compound, space group, method, result
La2RhIr, Amm2, DFT (r2SCAN), Drude plasma energy ħΩ_p 2.41 eV; root-mean-square Fermi velocity 4.62 ×10⁵ m/s; electrical resistivity times electron MFP 42.0 ×10⁻¹⁶ Ω m²; minimum plasma frequency 1.91 eV; largest principal value of ωp 3.11 eV; product of resistivity and electron mean free path along the most favourable axis 29.1 ×10⁻¹⁶ Ω m²
YZr3Fe8, R3m, DFT (r2SCAN), Drude plasma energy ħΩ_p 3.12 eV; root-mean-square Fermi velocity 3.33 ×10⁵ m/s; electrical resistivity times electron MFP 17.6 ×10⁻¹⁶ Ω m²; minimum plasma frequency 3.06 eV; largest principal value of ωp 3.14 eV; product of resistivity and electron mean free path along the most favourable axis 17.3 ×10⁻¹⁶ Ω m²
Sc2MgIn, Pmmm, DFT (r2SCAN), Drude plasma energy ħΩ_p 3.65 eV; root-mean-square Fermi velocity 4.00 ×10⁵ m/s; electrical resistivity times electron MFP 16.4 ×10⁻¹⁶ Ω m²; minimum plasma frequency 2.83 eV; largest principal value of ωp 4.19 eV; product of resistivity and electron mean free path along the most favourable axis 12.8 ×10⁻¹⁶ Ω m²
Ni2CoGe, P4/mmm, DFT (r2SCAN), Drude plasma energy ħΩ_p 3.13 eV; root-mean-square Fermi velocity 3.25 ×10⁵ m/s; electrical resistivity times electron MFP 17.3 ×10⁻¹⁶ Ω m²; minimum plasma frequency 2.33 eV; largest principal value of ωp 4.30 eV; product of resistivity and electron mean free path along the most favourable axis 9.38 ×10⁻¹⁶ Ω m²
Ca2AgAu, Amm2, DFT (r2SCAN), Drude plasma energy ħΩ_p 4.74 eV; root-mean-square Fermi velocity 5.81 ×10⁵ m/s; electrical resistivity times electron MFP 14.5 ×10⁻¹⁶ Ω m²; minimum plasma frequency 4.05 eV; largest principal value of ωp 5.60 eV; product of resistivity and electron mean free path along the most favourable axis 11.1 ×10⁻¹⁶ Ω m²
Sc6MnBi2, P-62m, DFT (r2SCAN), Drude plasma energy ħΩ_p 1.49 eV; root-mean-square Fermi velocity 2.14 ×10⁵ m/s; electrical resistivity times electron MFP 50.3 ×10⁻¹⁶ Ω m²; minimum plasma frequency 1.30 eV; largest principal value of ωp 1.80 eV; product of resistivity and electron mean free path along the most favourable axis 34.6 ×10⁻¹⁶ Ω m²
Ag2AlCl6, C2/c, r²SCAN+rVV10, Drude plasma energy ħΩ_p 2.05 eV; root-mean-square Fermi velocity 3.44 ×10⁵ m/s; electrical resistivity times electron MFP 40.8 ×10⁻¹⁶ Ω m²; minimum plasma frequency 0.21 eV; largest principal value of ωp 3.53 eV; product of resistivity and electron mean free path along the most favourable axis 13.7 ×10⁻¹⁶ Ω m²
Mg3RhAg2, P4/mmm, DFT (r2SCAN), Drude plasma energy ħΩ_p 6.26 eV; root-mean-square Fermi velocity 9.54 ×10⁵ m/s; electrical resistivity times electron MFP 12.4 ×10⁻¹⁶ Ω m²; minimum plasma frequency 6.09 eV; largest principal value of ωp 6.58 eV; product of resistivity and electron mean free path along the most favourable axis 11.9 ×10⁻¹⁶ Ω m²
Na3Pt9B5, Cmcm, DFT (r2SCAN), Drude plasma energy ħΩ_p 2.60 eV; root-mean-square Fermi velocity 5.62 ×10⁵ m/s; electrical resistivity times electron MFP 45.7 ×10⁻¹⁶ Ω m²; minimum plasma frequency 1.94 eV; largest principal value of ωp 3.45 eV; product of resistivity and electron mean free path along the most favourable axis 31.3 ×10⁻¹⁶ Ω m²
Cu2Ag5Au4, P2/m, DFT (r2SCAN), Drude plasma energy ħΩ_p 6.56 eV; root-mean-square Fermi velocity 10.2 ×10⁵ m/s; electrical resistivity times electron MFP 12.3 ×10⁻¹⁶ Ω m²; minimum plasma frequency 5.94 eV; largest principal value of ωp 7.45 eV; product of resistivity and electron mean free path along the most favourable axis 8.96 ×10⁻¹⁶ Ω m²
Ti6Rh7Al16, Fm-3m, DFT (r2SCAN), Drude plasma energy ħΩ_p 2.53 eV; root-mean-square Fermi velocity 2.60 ×10⁵ m/s; electrical resistivity times electron MFP 22.4 ×10⁻¹⁶ Ω m²; spin polarisation of the current -2 %
SrY2Pt9, R-3m, DFT (r2SCAN), Drude plasma energy ħΩ_p 3.60 eV; root-mean-square Fermi velocity 3.63 ×10⁵ m/s; electrical resistivity times electron MFP 14.8 ×10⁻¹⁶ Ω m²; minimum plasma frequency 2.79 eV; largest principal value of ωp 3.95 eV; product of resistivity and electron mean free path along the most favourable axis 12.7 ×10⁻¹⁶ Ω m²
AuGa, Pnma, DFT (r2SCAN), Drude plasma energy ħΩ_p 6.34 eV; root-mean-square Fermi velocity 10.6 ×10⁵ m/s; electrical resistivity times electron MFP 13.8 ×10⁻¹⁶ Ω m²; minimum plasma frequency 5.32 eV; largest principal value of ωp 7.36 eV; product of resistivity and electron mean free path along the most favourable axis 10.5 ×10⁻¹⁶ Ω m²
PaPuBr6, C2/m, r²SCAN+rVV10, Drude plasma energy ħΩ_p 0.53 eV; root-mean-square Fermi velocity 0.94 ×10⁵ m/s; electrical resistivity times electron MFP 186 ×10⁻¹⁶ Ω m²; minimum plasma frequency 0.11 eV; largest principal value of ωp 0.91 eV; product of resistivity and electron mean free path along the most favourable axis 66.1 ×10⁻¹⁶ Ω m²
CaAgGa3, Cmcm, DFT (r2SCAN), Drude plasma energy ħΩ_p 5.44 eV; root-mean-square Fermi velocity 8.50 ×10⁵ m/s; electrical resistivity times electron MFP 15.1 ×10⁻¹⁶ Ω m²; minimum plasma frequency 5.06 eV; largest principal value of ωp 5.81 eV; product of resistivity and electron mean free path along the most favourable axis 13.8 ×10⁻¹⁶ Ω m²
Fe4ZnAl5, Pmmm, DFT (r2SCAN), Drude plasma energy ħΩ_p 2.13 eV; root-mean-square Fermi velocity 2.70 ×10⁵ m/s; electrical resistivity times electron MFP 31.8 ×10⁻¹⁶ Ω m²; minimum plasma frequency 1.84 eV; largest principal value of ωp 2.62 eV; product of resistivity and electron mean free path along the most favourable axis 23.5 ×10⁻¹⁶ Ω m²
HfNiZnAl, F-43m, DFT (r2SCAN), Drude plasma energy ħΩ_p 5.31 eV; root-mean-square Fermi velocity 6.95 ×10⁵ m/s; electrical resistivity times electron MFP 12.2 ×10⁻¹⁶ Ω m²
LaNbSn3, P6_3/mmc, DFT (r2SCAN), Drude plasma energy ħΩ_p 2.56 eV; root-mean-square Fermi velocity 4.62 ×10⁵ m/s; electrical resistivity times electron MFP 38.0 ×10⁻¹⁶ Ω m²; minimum plasma frequency 2.35 eV; largest principal value of ωp 2.92 eV; product of resistivity and electron mean free path along the most favourable axis 30.0 ×10⁻¹⁶ Ω m²
Ni5SnGe, P4/mmm, DFT (r2SCAN), Drude plasma energy ħΩ_p 2.87 eV; root-mean-square Fermi velocity 4.59 ×10⁵ m/s; electrical resistivity times electron MFP 28.7 ×10⁻¹⁶ Ω m²; minimum plasma frequency 2.75 eV; largest principal value of ωp 3.09 eV; product of resistivity and electron mean free path along the most favourable axis 25.4 ×10⁻¹⁶ Ω m²
Y2Ru, I4/mcm, DFT (r2SCAN), Drude plasma energy ħΩ_p 3.28 eV; root-mean-square Fermi velocity 4.06 ×10⁵ m/s; electrical resistivity times electron MFP 20.3 ×10⁻¹⁶ Ω m²; minimum plasma frequency 3.10 eV; largest principal value of ωp 3.62 eV; product of resistivity and electron mean free path along the most favourable axis 18.8 ×10⁻¹⁶ Ω m²
Y6Ru5Ga, Immm, DFT (r2SCAN), Drude plasma energy ħΩ_p 3.82 eV; root-mean-square Fermi velocity 5.74 ×10⁵ m/s; electrical resistivity times electron MFP 20.2 ×10⁻¹⁶ Ω m²; minimum plasma frequency 3.47 eV; largest principal value of ωp 4.21 eV; product of resistivity and electron mean free path along the most favourable axis 17.0 ×10⁻¹⁶ Ω m²
Sr2NiB10, Pbam, DFT (r2SCAN), Drude plasma energy ħΩ_p 1.29 eV; root-mean-square Fermi velocity 3.23 ×10⁵ m/s; electrical resistivity times electron MFP 102 ×10⁻¹⁶ Ω m²; minimum plasma frequency 0.94 eV; largest principal value of ωp 1.59 eV; product of resistivity and electron mean free path along the most favourable axis 68.1 ×10⁻¹⁶ Ω m²
Zr6AuAl, P4/mmm, DFT (r2SCAN), Drude plasma energy ħΩ_p 3.27 eV; root-mean-square Fermi velocity 3.30 ×10⁵ m/s; electrical resistivity times electron MFP 16.4 ×10⁻¹⁶ Ω m²; minimum plasma frequency 2.91 eV; largest principal value of ωp 3.44 eV; product of resistivity and electron mean free path along the most favourable axis 14.9 ×10⁻¹⁶ Ω m²
La6RhIr2Pd, R3, DFT (r2SCAN), Drude plasma energy ħΩ_p 2.28 eV; root-mean-square Fermi velocity 2.92 ×10⁵ m/s; electrical resistivity times electron MFP 29.6 ×10⁻¹⁶ Ω m²; minimum plasma frequency 2.23 eV; largest principal value of ωp 2.38 eV; product of resistivity and electron mean free path along the most favourable axis 29.0 ×10⁻¹⁶ Ω m²
RhNb3S6, P6_322, DFT (r2SCAN), Drude plasma energy ħΩ_p 1.41 eV; root-mean-square Fermi velocity 2.33 ×10⁵ m/s; electrical resistivity times electron MFP 62.2 ×10⁻¹⁶ Ω m²; minimum plasma frequency 1.33 eV; largest principal value of ωp 1.57 eV; product of resistivity and electron mean free path along the most favourable axis 50.9 ×10⁻¹⁶ Ω m²
LaRh3SiB, Cmcm, DFT (r2SCAN), Drude plasma energy ħΩ_p 2.53 eV; root-mean-square Fermi velocity 4.12 ×10⁵ m/s; electrical resistivity times electron MFP 33.3 ×10⁻¹⁶ Ω m²; minimum plasma frequency 2.00 eV; largest principal value of ωp 2.78 eV; product of resistivity and electron mean free path along the most favourable axis 26.4 ×10⁻¹⁶ Ω m²
La3CoPd, P21/c, DFT (r2SCAN), Drude plasma energy ħΩ_p 1.82 eV; root-mean-square Fermi velocity 2.06 ×10⁵ m/s; electrical resistivity times electron MFP 32.7 ×10⁻¹⁶ Ω m²; minimum plasma frequency 1.63 eV; largest principal value of ωp 1.99 eV; product of resistivity and electron mean free path along the most favourable axis 28.2 ×10⁻¹⁶ Ω m²
HfTaCo4, F-43m, DFT (r2SCAN), Drude plasma energy ħΩ_p 3.09 eV; root-mean-square Fermi velocity 2.44 ×10⁵ m/s; electrical resistivity times electron MFP 13.5 ×10⁻¹⁶ Ω m²; spin polarisation of the current 41 %
Sr2FeRhO6, Fm-3m, r²SCAN+U, Drude plasma energy ħΩ_p 2.37 eV; root-mean-square Fermi velocity 3.11 ×10⁵ m/s; electrical resistivity times electron MFP 29.4 ×10⁻¹⁶ Ω m²; spin polarisation of the current -100 %
TaRuSi, P-62m, DFT (r2SCAN), Drude plasma energy ħΩ_p 2.66 eV; root-mean-square Fermi velocity 2.27 ×10⁵ m/s; electrical resistivity times electron MFP 17.4 ×10⁻¹⁶ Ω m²; minimum plasma frequency 2.14 eV; largest principal value of ωp 3.48 eV; product of resistivity and electron mean free path along the most favourable axis 10.6 ×10⁻¹⁶ Ω m²
BaZn2Ga3, P6/mmm, DFT (r2SCAN), Drude plasma energy ħΩ_p 6.85 eV; root-mean-square Fermi velocity 10.3 ×10⁵ m/s; electrical resistivity times electron MFP 11.4 ×10⁻¹⁶ Ω m²; minimum plasma frequency 6.64 eV; largest principal value of ωp 7.25 eV; product of resistivity and electron mean free path along the most favourable axis 10.6 ×10⁻¹⁶ Ω m²
Ca2LaZn9, R-3m, DFT (r2SCAN), Drude plasma energy ħΩ_p 4.03 eV; root-mean-square Fermi velocity 5.26 ×10⁵ m/s; electrical resistivity times electron MFP 17.1 ×10⁻¹⁶ Ω m²; minimum plasma frequency 3.47 eV; largest principal value of ωp 4.29 eV; product of resistivity and electron mean free path along the most favourable axis 15.8 ×10⁻¹⁶ Ω m²